DFT results

According to r2SCAN, Cu2CdGeSe4 in Pc has a mean atoms-in-molecules (AIM) charge on Cu of 0.43 e, a mean atoms-in-molecules (AIM) charge on Cd of 0.80 e, a mean atoms-in-molecules (AIM) charge on Ge of 0.97 e and a mean atoms-in-molecules (AIM) charge on Se of -0.66 e.